Ni2V2O7 in P21/c was studied in Boltzmann equation in the hybrid HSE06 (remark: without scattering by spins), where its anisotropy factor κ_lat(max)/κ_lat(min) at T = 300 K from the BTE with the HSE06 hybrid functional equals 1.28, its lattice thermal conductivity along the least conductive direction at 300 K (BTE, HSE06) equals 5.89 W/(m K) and its Tr(κph)/3 at 300 K at the HSE06 level equals 6.85 W/(m K).